crystal & space group & system & method & calculated band-gap energy [eV] \\
\hline
La$_5$AgSe$_8$ & I$\bar{4}$ & - & HSE06 & 2.1 \\
WTaN$_2$ & P3m1 & on the lattice of WMoN2 & HISS+SOC & 0.0 \\
Y$_2$NiN$_2$ & I4/mmm & - & HSE06 & 0.0 \\
Pd$_6$Ni$_2$AgSn$_3$ & C2/m & - & TM & 0.0 \\